Computed values

La2NICl2 [C2/m, #12] | r2SCAN+SOC | energy separation of the spin-split valence bands 0.00 meV | k-linear spin-splitting coefficient of the valence band 0.00 eV Å | spin-orbit-induced spin splitting in the conduction band 0.00 meV | spin-splitting parameter α of the conduction band 0.00 eV Å